tetragonal MnPt2Zn in I4/mmm, #139 | r²SCAN | net spin moment: 0.00 μB/atom
tetragonal Be2PbSiAs4 in I-4, #82 | r²SCAN | net spin moment: 0.00 μB/atom
Tl2MnCl5Br in I4mm | r²SCAN+rVV10 | net spin moment: 0.33 μB/atom
trigonal VSnS2Se2 in P-3m1, #164, using the NbSnS2Se2 cell parameters | r²SCAN+rVV10 | net spin moment: 0.17 μB/atom
monoclinic Fe2Co2Cu5Au3 in Cm, #8 | HSE06 | net spin moment: 0.88 μB/atom
tetragonal CrPd in P4/mmm, #123 | WC | net spin moment: 0.00 μB/atom
MnZn2Ga2P4 in Cm | r²SCAN+rVV10 | net spin moment: 0.00 μB/atom
orthorhombic AlTeI in Pnnm, #58 | r²SCAN | net spin moment: 0.00 μB/atom
tetragonal Sr4NiFeGe2O12 in P4/mmm, #123 | r²SCAN (remark: the magnetic order is undecided) | net spin moment: 0.20 μB/atom
cubic Hg3BeTe4 in P-43m, #215 | r²SCAN+rVV10 | net spin moment: 0.00 μB/atom
orthorhombic NaAlS2 in Pbca, #61 | r²SCAN+rVV10 | net spin moment: 0.00 μB/atom
cubic TiVFeCo in F-43m, #216, under biaxial strain of +0.8% in the (001) plane | PBEsol | net spin moment: 0.43 μB/atom
mawsonite Cu6Fe2SnS8 | r²SCAN | net spin moment: 0.00 μB/atom
Li16Cu5Al11 in F-43m | PBEsol | net spin moment: 0.00 μB/atom
SiSe in Pmna | r²SCAN+rVV10 | net spin moment: 0.00 μB/atom
rhombohedral Nb6Cr7 in R-3m, #166 | r²SCAN | net spin moment: 0.02 μB/atom
LiAl3SiSb2 in P3m1 | r²SCAN | net spin moment: 0.00 μB/atom
CrNiIr2 in P4/mmm | r²SCAN | net spin moment: 0.39 μB/atom
orthorhombic SrFe3(PO4)3 in Imma, #74 | r²SCAN+U | net spin moment: 0.00 μB/atom
monoclinic MnFeSi2(100) slab in P21, #4, thickness t = 4.4 Å | r²SCAN | net spin moment: 1.20 μB/atom
hexagonal Nb2Ti3N5 in P-6m2, #187 | PBEsol | net spin moment: 0.09 μB/atom
orthorhombic RuIrCo4(010) slab in Amm2, #38, thickness t = 3.9 Å | LDA | net spin moment: 1.21 μB/atom
tetragonal BaCaCuGaO3S in P4/nmm, #129 | HSE06+D3 | net spin moment: 0.00 μB/atom
BiTeS4 in P-1 | r²SCAN | net spin moment: 0.00 μB/atom
tetragonal Mn2AlSi in I4/mmm, #139, AFM, alternating (001) planes | r²SCAN | net spin moment: 0.00 μB/atom
orthorhombic Ce3O4Br in Cmcm, #63 | r²SCAN+U | net spin moment: 0.38 μB/atom
orthorhombic MnSnS3 in Pnma, #62 | r²SCAN+rVV10 | net spin moment: 0.60 μB/atom
La9ScIn2 in P4/mmm | r²SCAN | net spin moment: 0.00 μB/atom
Li4GaOsO6 in C2 | r²SCAN | net spin moment: 0.00 μB/atom
cubic K2PaNpO6 in Fm-3m, #225 | r²SCAN | net spin moment: 0.20 μB/atom
rhombohedral PbSn4Te5 in R-3m, #166 | r²SCAN+rVV10 | net spin moment: 0.00 μB/atom
MAX-phase Ti2GaC | r²SCAN | net spin moment: 0.00 μB/atom